Calculated properties

Calculations on MnPdNi [C2/m] with r2SCAN yield a minimum distance from Mn to its nearest neighbors of 2.492 Å and a maximum first-shell bond length around manganese of 2.824 Å.